[DFT (PBE)] Pb(OH)I (lead hydroxide iodide) in Pnma: unit-cell volume = 365.6 Å³, number of atoms in the cell = 16
[r2SCAN meta-GGA] α-cristobalite SiO2 in P41212: conventional cell volume = 172.9 Å³, number of atoms in the cell = 12
[r2SCAN+rVV10] YBiHfO5 in Pbca: unit cell volume (64 atoms) = 910.1 Å³
[SevenNet-0 (machine-learned potential)] Sn3Si3C4Ge2 in Pmm2: cell volume (12 atoms) = 198.7 Å³
[EAM (force field)] FeCuPt3Pd4 in Fmm2: conventional cell volume (36 atoms) = 501.1 Å³, volume per atom = 13.92 Å³
[HSE06 hybrid DFT] KRbCl2F2 in Cmcm: volume of the unit cell = 585.6 Å³, number of formula units Z = 4
[MACE-MPA-0 (machine-learned potential)] K2MoCl3Br3 in R3m: unit cell volume (hexagonal axes, 27 atoms) = 857.6 Å³
[SevenNet-l3i5+D3(BJ) (machine-learned potential)] CuGaSeTe in I2_12_12_1: volume of the conventional unit cell (16 atoms) = 388.6 Å³
[r2SCAN+U] Mn3Au4O8 in P2/m: cell volume V (15 atoms) = 182.7 Å³
[DFT (PBEsol)] NaCd2AlS4 in I-42m: cell volume (16 atoms) = 377.4 Å³
[GFN1-xTB (tight binding)] SnGeSi4N8 in Pm: conventional cell volume (14 atoms) = 166.1 Å³
[r2SCAN+rVV10] Ca4Tl3H2 in I4/mmm: unit cell volume = 414.4 Å³, number of formula units Z = 2
[AM05] Cd3Zn2S4Te in R3m: unit cell volume (hexagonal axes) = 741.9 Å³, number of formula units Z = 3, volume per atom = 24.73 Å³
[DFT (PBE)] Co5SbAs in Fd-3m: conventional cell volume = 1493 Å³, number of formula units Z = 16
[DFT (PBEsol)] NbV3Mo2Si2 in Pmm2: cell volume = 110.4 Å³, number of formula units Z = 1
[r2SCAN meta-GGA] BiVO4 (bismuth orthovanadate) in C2/c: unit cell volume = 364.3 Å³, number of atoms in the cell = 24
[HISS] InGaAlBAs2N2 in P1: volume of the unit cell (8 atoms) = 124.8 Å³
[r2SCAN meta-GGA] Pb5SSe3Te in R3m: unit cell volume (hexagonal axes, 30 atoms) = 896.9 Å³
[DFT (PBE)] Cs4HgBiP in R3m: cell volume (hexagonal axes, Z = 3) = 1113 Å³, volume per atom = 53.00 Å³
[HSE06+D3] SrI2 (strontium diiodide) in Pbca: conventional cell volume = 940.8 Å³, number of atoms in the cell = 24
[r2SCAN meta-GGA] TiPd2Au3 in P21/m: cell volume V (12 atoms) = 193.9 Å³
[DFT (PBE)] HfTiSi2 in Pmc2_1: volume of the conventional unit cell = 129.1 Å³, number of atoms in the cell = 8
[revPBE] face-centered tetragonal indium metal: conventional cell volume (2 atoms) = 57.74 Å³
[MACE-MPA-0 (machine-learned potential)] Hf3NbO8 in P-4m2: volume of the unit cell (Z = 1) = 134.2 Å³
[rev-vdW-DF2] Sn2TiTe2Se4 in C2/m (remark: doubtful: it relaxed to a cell whose proportions differ from the given one's by over 8%): volume of the conventional unit cell = 481.1 Å³, number of atoms in the cell = 18, volume per atom = 26.73 Å³
[r2SCAN meta-GGA] SrScRhS4 in P2_1/c: volume of the conventional unit cell (56 atoms) = 1117 Å³
[r2SCAN+rVV10] Hg3In2Se3S3 in R3: unit cell volume (hexagonal axes, 33 atoms) = 915.8 Å³
[DFT (PBEsol)] ScBiO4 in P2/c: unit-cell volume = 150.9 Å³, number of formula units Z = 2
[DFT (PBEsol)] NaBa4Be2Ti2B6O18Cl3 in P4_2nm: unit cell volume (Z = 2) = 1027 Å³, volume per atom = 14.27 Å³
[DFT (PBE)] Cs6InAs3 in P2_1/m: cell volume V (Z = 2) = 854.2 Å³, volume per atom = 42.71 Å³
[rVV10] Y2Ga2ICl7 in P1: unit cell volume = 374.8 Å³, number of formula units Z = 1
[r2SCAN meta-GGA] TiFeAs in P-62m: unit cell volume = 125.2 Å³, number of formula units Z = 3